DFT results

When monoclinic K₆Fe₂O₅ (space group Cm) is calculated with r2SCAN+U, the hull distance is 5 meV atom⁻¹ and the crystal density is 2.72 g/cm^3.
We ran r2SCAN+SOC on conduction electrons in orthorhombic (pentafluorophenyl)silver(I) (AgC₆F₅) (space group Cmcm) and found that its peak τ-scaled power factor σS²/τ at room temperature is 24 ×10¹⁰ W/(m K² s), its peak τ-scaled power factor σS²/τ at 600 K is 37 ×10¹⁰ W/(m K² s) and its peak τ-scaled power factor σS²/τ at 900 K is 45 ×10¹⁰ W/(m K² s).
We ran DFT (r2SCAN) on monoclinic Sr₃In₃Al₂ (space group C2/m) and found that its real dielectric function ε1(633 nm) is -3.7 and its dielectric loss factor ε″ at 633 nm wavelength is 18.
When rhombohedral Fr₅AgBi₂ (space group R3̄m) is calculated with r2SCAN+rVV10, the electric field gradient (EFG) Vzz at silver nuclei is -18.8 ×10²¹ V/m², the Ag-site field-gradient asymmetry parameter is 0.00, the electric field gradient (EFG) Vzz at bismuth nuclei is 18.6 ×10²¹ V/m², the Bi-site field-gradient asymmetry parameter is 0.00, the absolute value of eQV_zz/h at the bismuth nucleus is 189 MHz and the highest Bi NQR frequency is 31.6 MHz.
We ran r2SCAN+U shifted to the HSE06 gap on trigonal ScInW₂O₈ (space group P3̄m1) and found that its n(E ⊥ c) at 589 nm is 1.96 and its refractive index along the c axis at 589 nm is 1.98.
We ran r2SCAN+rVV10 on amorphous C66H34 at 1.743 g/cm³ (remark: a learned potential made the glass) and found that its harmonic heat capacity at 500 K is 1.59 kJ/(kg K) and its harmonic heat capacity at 600 K is 1.82 kJ/(kg K).
We ran HSE06+SOC on conduction electrons in monoclinic Ag₂IF·H₂O (space group P2₁) and found that its peak τ-scaled power factor σS²/τ at room temperature is 2.3 ×10¹⁰ W/(m K² s), its peak τ-scaled power factor σS²/τ at 600 K is 6.5 ×10¹⁰ W/(m K² s) and its peak τ-scaled power factor σS²/τ at 900 K is 12 ×10¹⁰ W/(m K² s).
We ran r2SCAN, for the best-conducting or the mean polarisation on Heusler Ni2MnGe (space group Fm-3m) (remark: above a zero of ε1 at 1.65 eV that is too damped to count) and found that its lowest plasmon energy (best-conducting or mean polarization) is 16.29 eV.